Calculated properties

Within r2SCAN with HSE06 band edges, Si_N in SrMoN₃ in P1 (Wyckoff position 1a at (0.65, 0.38, 0.68), chemical potentials set by the host's decomposition phases) is found to have a defect formation energy ΔH_D,q (q = +3, E_F = E_V) of 1.17 eV and a defect formation energy ΔH_D,q (q = +2, E_F = E_V) of 1.94 eV.
Cl on O's site in ScAlO3 perovskite in Pnma (site 4c at 0.46 0.25 0.62, in the growth that favours it most) was studied in r2SCAN with HSE06 band edges (remark: further charges may be stable), where its defect formation energy ΔH_D,q (q = 0, E_F = E_V) equals 4.85 eV.
Within r2SCAN+rVV10 with HSE06 band edges, C_As in luzonite-type In₀.₇₅Ga₀.₂₅As in P-43m (in the growth environment that most promotes this defect) is found to have a defect formation energy ΔH_D,q (q = 0, E_F = E_V) of 2.67 eV and a defect formation energy ΔH_D,q (q = -1, E_F = E_V) of 2.69 eV.
Si_P in MgSiP₂ in Pna2₁ (at (0.1, 0.15, 0.4) on Wyckoff site 4a, growth optimized to form this defect) was studied in r2SCAN with HSE06 band edges, where its defect formation energy ΔH_D,q (q = +1, E_F = E_V) equals 1.33 eV, its defect formation energy ΔH_D,q (q = 0, E_F = E_V) equals 1.81 eV and its defect formation energy ΔH_D,q (q = -1, E_F = E_V) equals 2.99 eV.
V_Cr in AgBiCr₂O₈ in I-4 (Wyckoff 2d, x = 0, y = 0.5, z = 0.75, chemical potentials from the competing phases the host would decompose into) was studied in r2SCAN with HSE06 band edges (remark: By its imaginary polar vibration the perfect crystal would distort at 0 K, and these numbers are for the undistorted form), where its defect formation energy ΔH_D,q (q = +1, E_F = E_V) equals 2.61 eV, its defect formation energy ΔH_D,q (q = -1, E_F = E_V) equals 5.78 eV, its defect formation energy ΔH_D,q (q = -2, E_F = E_V) equals 7.23 eV, its defect formation energy ΔH_D,q (q = -3, E_F = E_V) equals 8.81 eV and its defect formation energy ΔH_D,q (q = -4, E_F = E_V) equals 10.67 eV.
Within r2SCAN with HSE06 band edges, Ba_Cs in CsSi(P₂O₇)F in P2₁ (in the growth environment that most promotes this defect) is found to have a defect formation energy ΔH_D,q (q = +1, E_F = E_V) of -2.44 eV, a defect formation energy ΔH_D,q (q = -1, E_F = E_V) of 7.86 eV, a defect formation energy ΔH_D,q (q = -2, E_F = E_V) of 14.57 eV and a defect formation energy ΔH_D,q (q = -3, E_F = E_V) of 19.68 eV.
Within r2SCAN+rVV10 with HSE06 band edges, Al on Mg's site in Mg2CdZn2Te5 in I-4m2 (in the growth that favours it most) (remark: further charges may be stable) is found to have a defect formation energy ΔH_D,q (q = +1, E_F = E_V) of -1.05 eV and a defect formation energy ΔH_D,q (q = -1, E_F = E_V) of 3.42 eV.
Within r2SCAN with HSE06 band edges, Hᵢ in SrNb₂O₆ in P2₁/c (in the growth environment that most promotes this defect) (remark: further charges may be stable) is found to have a defect formation energy ΔH_D,q (q = +1, E_F = E_V) of -2.91 eV, a defect formation energy ΔH_D,q (q = 0, E_F = E_V) of 1.17 eV and a defect formation energy ΔH_D,q (q = -1, E_F = E_V) of 5.76 eV.
Within r2SCAN with HSE06 band edges, vanadium at the Ho position in Ho₂Si₄CN₆ in P2₁/c (4e (0.16, 0.09, 0.42), under optimal growth conditions for forming this defect) is found to have a defect formation energy ΔH_D,q (q = +1, E_F = E_V) of 0.84 eV, a defect formation energy ΔH_D,q (q = 0, E_F = E_V) of 2.10 eV and a defect formation energy ΔH_D,q (q = -1, E_F = E_V) of 4.47 eV.
Within r2SCAN+rVV10 with HSE06 band edges, V_Ba in Ba₂YAlSe₅ in P-1 (Wyckoff position 2i (0.13, 0.48, 0.29), at the chemical potential limit that most favours the defect) (remark: further charges may be stable) is found to have a defect formation energy ΔH_D,q (q = +4, E_F = E_V) of 2.10 eV, a defect formation energy ΔH_D,q (q = +3, E_F = E_V) of 1.71 eV, a defect formation energy ΔH_D,q (q = +2, E_F = E_V) of 1.80 eV, a defect formation energy ΔH_D,q (q = 0, E_F = E_V) of 2.56 eV, a defect formation energy ΔH_D,q (q = -1, E_F = E_V) of 2.83 eV and a defect formation energy ΔH_D,q (q = -2, E_F = E_V) of 3.66 eV.
Within r2SCAN with HSE06 band edges, Al on Zn's site in Zn4O(AsO4)2 in P21/c (site 4e at 0.4 0.02 0.85, in the growth that favours it most) is found to have a defect formation energy ΔH_D,q (q = +1, E_F = E_V) of -1.99 eV and a defect formation energy ΔH_D,q (q = -1, E_F = E_V) of 4.97 eV.
Within r2SCAN with HSE06 band edges, interstitial V in ZnV2O6 in Pbcn (in the growth that favours it most) (remark: further charges may be stable) is found to have a defect formation energy ΔH_D,q (q = -1, E_F = E_V) of 5.98 eV.
Cu_Ag in AgCu₂PS₄ in I-42m (in the growth environment that most promotes this defect) was studied in r2SCAN with HSE06 band edges, where its defect formation energy ΔH_D,q (q = +2, E_F = E_V) equals 0.92 eV, its defect formation energy ΔH_D,q (q = +1, E_F = E_V) equals 0.43 eV, its defect formation energy ΔH_D,q (q = 0, E_F = E_V) equals 0.21 eV, its defect formation energy ΔH_D,q (q = -1, E_F = E_V) equals 2.83 eV and its defect formation energy ΔH_D,q (q = -2, E_F = E_V) equals 4.95 eV.
Within r2SCAN with HSE06 band edges, Cd on Zn's site in CdZnS2 in P-4m2 (in the growth that favours it most) is found to have a defect formation energy ΔH_D,q (q = 0, E_F = E_V) of 0.01 eV.
Hᵢ in AgAsTeO₆ in P-31c (at the chemical potentials of the host's decomposition phases) was studied in r2SCAN with HSE06 band edges (remark: further charges may be stable), where its defect formation energy ΔH_D,q (q = +1, E_F = E_V) equals -0.30 eV and its defect formation energy ΔH_D,q (q = -1, E_F = E_V) equals 3.57 eV.
Interstitial H in RbTiO(PO4) in Pna21 (in the growth that favours it most) was studied in r2SCAN with HSE06 band edges, where its defect formation energy ΔH_D,q (q = +1, E_F = E_V) equals -2.23 eV, its defect formation energy ΔH_D,q (q = 0, E_F = E_V) equals 1.75 eV and its defect formation energy ΔH_D,q (q = -1, E_F = E_V) equals 6.55 eV.
Within r2SCAN+rVV10 with HSE06 band edges, Al_Ge in cristobalite-like GeSe₂ in I-42d (in the growth environment that most promotes this defect) (remark: further charges may be stable) is found to have a defect formation energy ΔH_D,q (q = +1, E_F = E_V) of 0.91 eV, a defect formation energy ΔH_D,q (q = 0, E_F = E_V) of 0.84 eV and a defect formation energy ΔH_D,q (q = -1, E_F = E_V) of 1.22 eV.
Sb_Te in InGa₂Te₃ in C2/m (Wyckoff position 4i (0.16, 0, 0.69), at the chemical potential limit that most favours the defect) was studied in r2SCAN+rVV10 with HSE06 band edges, where its defect formation energy ΔH_D,q (q = 0, E_F = E_V) equals 0.92 eV and its defect formation energy ΔH_D,q (q = -1, E_F = E_V) equals 1.07 eV.
Within r2SCAN with HSE06 band edges, F on S's site in Cu2In2TeS3 in C2 (site 4c at 0.25 0.73 0.73, in the growth that favours it most) (remark: further charges may be stable) is found to have a defect formation energy ΔH_D,q (q = +1, E_F = E_V) of 0.33 eV and a defect formation energy ΔH_D,q (q = -1, E_F = E_V) of 2.22 eV.
Te_Cd in ordered Hg₀.₅Cd₀.₅Te in P-4m2 (in the growth environment that most promotes this defect) was studied in r2SCAN+rVV10 with HSE06 band edges (remark: further charges may be stable), where its defect formation energy ΔH_D,q (q = +2, E_F = E_V) equals 0.93 eV, its defect formation energy ΔH_D,q (q = +1, E_F = E_V) equals 1.05 eV and its defect formation energy ΔH_D,q (q = 0, E_F = E_V) equals 1.36 eV.
Within r2SCAN with HSE06 band edges, O_P in ordered GaAs₀.₂₅P₀.₇₅ in P-43m (in the growth environment that most promotes this defect) is found to have a defect formation energy ΔH_D,q (q = +1, E_F = E_V) of 1.26 eV, a defect formation energy ΔH_D,q (q = 0, E_F = E_V) of 2.53 eV and a defect formation energy ΔH_D,q (q = -1, E_F = E_V) of 3.42 eV.
Ce on Li's site in Cs3LiTi7O16 in P1 (in the growth that favours it most) was studied in r2SCAN with HSE06 band edges (remark: further charges may be stable), where its defect formation energy ΔH_D,q (q = +3, E_F = E_V) equals -9.56 eV, its defect formation energy ΔH_D,q (q = +2, E_F = E_V) equals -6.56 eV and its defect formation energy ΔH_D,q (q = +1, E_F = E_V) equals -2.18 eV.
Within r2SCAN with HSE06 band edges, Sb_Sn in Sr₄Hf₃SnO₁₂ in P-1 (in the growth environment that most promotes this defect) is found to have a defect formation energy ΔH_D,q (q = +1, E_F = E_V) of -3.28 eV and a defect formation energy ΔH_D,q (q = -1, E_F = E_V) of 5.36 eV.
Within r2SCAN with HSE06 band edges, Oᵢ in MgTeO₄ in P2/c (at the chemical potentials of the host's decomposition phases) (remark: further charges may be stable) is found to have a defect formation energy ΔH_D,q (q = +1, E_F = E_V) of 2.34 eV, a defect formation energy ΔH_D,q (q = 0, E_F = E_V) of 3.57 eV, a defect formation energy ΔH_D,q (q = -1, E_F = E_V) of 7.60 eV and a defect formation energy ΔH_D,q (q = -2, E_F = E_V) of 11.38 eV.